Simulation summary

Task: estimate the r2SCAN result for Y2RhPt intermetallic in No. 225.
Answer: states at the Fermi level per eV per atom of its element (Y 4d) 0.37, states at the Fermi level per eV per atom of its element (Rh 4d) 0.35 and states at the Fermi level per eV per atom of its element (Pt 5d) 0.21

Q: What does r2SCAN give for Cu2 Se1 Te2 Zr1 in No. 12?
A: The states at the Fermi level per eV per atom of its element (Cu 3d) is 0.007, the states at the Fermi level per eV per atom of its element (Zr 4d) is 0.075, the states at the Fermi level per eV per atom of its element (Te 5s) is 0.00, the states at the Fermi level per eV per atom of its element (Te 5p) is 0.023 and the states at the Fermi level per eV per atom of its element (Se 4p) is 0.003.

Task: estimate the r2SCAN result for the titanium cobalt phosphide Ti2Co12P7 in No. 174.
Answer: states at the Fermi level per eV per atom of its element (Ti 3d) 0.95, states at the Fermi level per eV per atom of its element (Co 3d) 0.44 and states at the Fermi level per eV per atom of its element (P 3p) 0.12

Q: What does r2SCAN+U give for the chromium oxide Cr3O5 in No. 15?
A: The states at the Fermi level per eV per atom of its element (Cr 3d) is 0.18 and the states at the Fermi level per eV per atom of its element (O 2p) is 0.10.

Q: What does r2SCAN give for the iron rhodium antimonide FeRhSb6 in No. 12?
A: The states at the Fermi level per eV per atom of its element (Fe 3d) is 0.12, the states at the Fermi level per eV per atom of its element (Rh 4d) is 0.029, the states at the Fermi level per eV per atom of its element (Sb 5s) is 0.005 and the states at the Fermi level per eV per atom of its element (Sb 5p) is 0.032.

Q: What does r2SCAN give for the thallium palladium fluoride TlPd2F8 in No. 15?
A: The states at the Fermi level per eV per atom of its element (Tl 6s) is 0.084, the states at the Fermi level per eV per atom of its element (Tl 6p) is 0.005, the states at the Fermi level per eV per atom of its element (Pd 4d) is 0.68 and the states at the Fermi level per eV per atom of its element (F 2p) is 0.072.

Q: What does r2SCAN give for NdMg2Ni9 intermetallic in No. 166?
A: The states at the Fermi level per eV per atom of its element (Nd 5d) is 0.30 and the states at the Fermi level per eV per atom of its element (Ni 3d) is 0.71.

Q: What does r2SCAN give for AgAu5Zn8 in I-4?
A: The states at the Fermi level per eV per atom of its element (Ag 4d) is 0.026, the states at the Fermi level per eV per atom of its element (Au 5d) is 0.056 and the states at the Fermi level per eV per atom of its element (Zn 3d) is 0.005.

Q: What does r2SCAN give for BaSr6Mg6 intermetallic in No. 71?
A: The states at the Fermi level per eV per atom of its element (Ba 5d) is 1.19 and the states at the Fermi level per eV per atom of its element (Sr 4d) is 1.23.

Q: What does r2SCAN give for Hf4RhZn3 intermetallic in No. 123?
A: The states at the Fermi level per eV per atom of its element (Hf 5d) is 0.51, the states at the Fermi level per eV per atom of its element (Rh 4d) is 0.46 and the states at the Fermi level per eV per atom of its element (Zn 3d) is 0.009.

Task: estimate the r2SCAN result for Y2Pd3Ga5 intermetallic in No. 72.
Answer: states at the Fermi level per eV per atom of its element (Y 4d) 0.71, states at the Fermi level per eV per atom of its element (Pd 4d) 0.29, states at the Fermi level per eV per atom of its element (Ga 4s) 0.033 and states at the Fermi level per eV per atom of its element (Ga 4p) 0.37

Q: What does r2SCAN give for the terbium copper aluminum germanide Tb3CuAl3Ge2 in No. 189?
A: The states at the Fermi level per eV per atom of its element (Tb 5d) is 0.57, the states at the Fermi level per eV per atom of its element (Cu 3d) is 0.15, the states at the Fermi level per eV per atom of its element (Al 3p) is 0.21, the states at the Fermi level per eV per atom of its element (Ge 4s) is 0.019 and the states at the Fermi level per eV per atom of its element (Ge 4p) is 0.26.

Q: What does r2SCAN+U give for the rubidium manganese titanium oxide RbMn2Ti2O7 in No. 44?
A: The states at the Fermi level per eV per atom of its element (Mn 3d) is 0.26, the states at the Fermi level per eV per atom of its element (Ti 3d) is 0.038 and the states at the Fermi level per eV per atom of its element (O 2p) is 0.059.

Q: What does r2SCAN give for HfZrTiPd4P4 in Pm?
A: The states at the Fermi level per eV per atom of its element (Hf 5d) is 0.12, the states at the Fermi level per eV per atom of its element (Zr 4d) is 0.19, the states at the Fermi level per eV per atom of its element (Ti 3d) is 0.36, the states at the Fermi level per eV per atom of its element (Pd 4d) is 0.067 and the states at the Fermi level per eV per atom of its element (P 3p) is 0.066.

Task: estimate the r2SCAN result for RuIrS4 in P21/c.
Answer: states at the Fermi level per eV per atom of its element (Ru 4d) 0.37, states at the Fermi level per eV per atom of its element (Ir 5d) 0.38 and states at the Fermi level per eV per atom of its element (S 3p) 0.36

Q: What does r2SCAN give for Zr3Ta4 in I4/mmm?
A: The states at the Fermi level per eV per atom of its element (Zr 4d) is 1.07 and the states at the Fermi level per eV per atom of its element (Ta 5d) is 0.89.

Q: What does r2SCAN give for TaCuAu4 intermetallic in No. 123?
A: The states at the Fermi level per eV per atom of its element (Ta 5d) is 1.09, the states at the Fermi level per eV per atom of its element (Cu 3d) is 0.11 and the states at the Fermi level per eV per atom of its element (Au 5d) is 0.11.

Q: What does r2SCAN give for HfTa2Fe9 intermetallic in No. 166?
A: The states at the Fermi level per eV per atom of its element (Hf 5d) is 0.32, the states at the Fermi level per eV per atom of its element (Ta 5d) is 0.71 and the states at the Fermi level per eV per atom of its element (Fe 3d) is 0.41.

Q: What does r2SCAN give for the samarium nickel silicide Sm2Ni3Si5 in No. 72?
A: The states at the Fermi level per eV per atom of its element (Sm 5d) is 0.28, the states at the Fermi level per eV per atom of its element (Ni 3d) is 0.25 and the states at the Fermi level per eV per atom of its element (Si 3p) is 0.15.

Task: estimate the r2SCAN result for CaLa5Sn3 in P63/mcm.
Answer: states at the Fermi level per eV per atom of its element (Ca 3d) 0.33, states at the Fermi level per eV per atom of its element (La 5d) 0.68, states at the Fermi level per eV per atom of its element (La 4f) 0.077, states at the Fermi level per eV per atom of its element (Sn 5s) 0.016 and states at the Fermi level per eV per atom of its element (Sn 5p) 0.16

Task: estimate the r2SCAN result for the titanium zinc boride Ti3ZnB4 in No. 47.
Answer: states at the Fermi level per eV per atom of its element (Ti 3d) 0.39, states at the Fermi level per eV per atom of its element (Zn 3d) 0.012 and states at the Fermi level per eV per atom of its element (B 2p) 0.053

Task: estimate the r2SCAN result for Ca2Cu2In intermetallic in No. 15.
Answer: states at the Fermi level per eV per atom of its element (Ca 3d) 0.50, states at the Fermi level per eV per atom of its element (Cu 3d) 0.12, states at the Fermi level per eV per atom of its element (In 5s) 0.026 and states at the Fermi level per eV per atom of its element (In 5p) 1.14

Q: What does r2SCAN give for the copper silicide Cu5Si in No. 189?
A: The states at the Fermi level per eV per atom of its element (Cu 3d) is 0.11 and the states at the Fermi level per eV per atom of its element (Si 3p) is 0.42.

Task: estimate the r2SCAN result for YIrIn4Ga intermetallic in No. 123.
Answer: states at the Fermi level per eV per atom of its element (Y 4d) 0.40, states at the Fermi level per eV per atom of its element (Ir 5d) 0.34, states at the Fermi level per eV per atom of its element (In 5s) 0.059, states at the Fermi level per eV per atom of its element (In 5p) 0.21, states at the Fermi level per eV per atom of its element (Ga 4s) 0.048 and states at the Fermi level per eV per atom of its element (Ga 4p) 0.26

Q: What does r2SCAN give for Ca2Sn3 intermetallic in No. 127?
A: The states at the Fermi level per eV per atom of its element (Ca 3d) is 0.25, the states at the Fermi level per eV per atom of its element (Sn 5s) is 0.086 and the states at the Fermi level per eV per atom of its element (Sn 5p) is 0.42.

Task: estimate the r2SCAN result for Sc6GaAl3 in P21/m.
Answer: states at the Fermi level per eV per atom of its element (Sc 3d) 0.86, states at the Fermi level per eV per atom of its element (Ga 4s) 0.010, states at the Fermi level per eV per atom of its element (Ga 4p) 0.14 and states at the Fermi level per eV per atom of its element (Al 3p) 0.20

Task: estimate the r2SCAN result for Sr2PdAu2 intermetallic in No. 12.
Answer: states at the Fermi level per eV per atom of its element (Sr 4d) 0.35, states at the Fermi level per eV per atom of its element (Pd 4d) 0.16 and states at the Fermi level per eV per atom of its element (Au 5d) 0.048

Task: estimate the r2SCAN result for Nb5Al3 in I4/mcm.
Answer: states at the Fermi level per eV per atom of its element (Nb 4d) 0.73 and states at the Fermi level per eV per atom of its element (Al 3p) 0.15

Q: What does r2SCAN give for ordered Zr0.75Ti0.25Zn2 in No. 156?
A: The states at the Fermi level per eV per atom of its element (Zr 4d) is 0.94, the states at the Fermi level per eV per atom of its element (Ti 3d) is 0.90 and the states at the Fermi level per eV per atom of its element (Zn 3d) is 0.015.

Task: estimate the r2SCAN result for the copper zirconium sulfide CuZr2S4 in No. 227.
Answer: states at the Fermi level per eV per atom of its element (Cu 3d) 0.069, states at the Fermi level per eV per atom of its element (Zr 4d) 1.05 and states at the Fermi level per eV per atom of its element (S 3p) 0.096

Task: estimate the r2SCAN result for Sr2NiPt3Ge4 in P-4m2.
Answer: states at the Fermi level per eV per atom of its element (Sr 4d) 0.40, states at the Fermi level per eV per atom of its element (Ni 3d) 0.72, states at the Fermi level per eV per atom of its element (Pt 5d) 0.30, states at the Fermi level per eV per atom of its element (Ge 4s) 0.050 and states at the Fermi level per eV per atom of its element (Ge 4p) 0.43

Q: What does r2SCAN+rVV10 give for NbBi2 intermetallic in No. 140?
A: The states at the Fermi level per eV per atom of its element (Nb 4d) is 1.29, the states at the Fermi level per eV per atom of its element (Bi 6s) is 0.073 and the states at the Fermi level per eV per atom of its element (Bi 6p) is 0.26.